Calculated properties

Compound	Symmetry	System	Theory	Density of states within about 0.4 eV of the Fermi level [states/eV per atom]
TaNb5N6	P-62m, hexagonal	-	DFT-LDA	0.217
Ti4Ta4W3	C2/m, monoclinic	-	HSE	0.757
Ag2ZnAsSeS3	P1, triclinic	-	r²SCAN	0.292
Ti2MnRh2AuGa2	P-4m2, tetragonal	-	GGA-PBEsol	0.501
Ba3MgO	Pm-3m, cubic	-	r²SCAN	0.870
Zr2ZnN	R-3m, rhombohedral	-	HSE	0.351
Sc4FeGa3	P4/mmm	-	r²SCAN	0.371
LuWO4	P2/c, monoclinic	at 5 gigapascals	AM05	0.443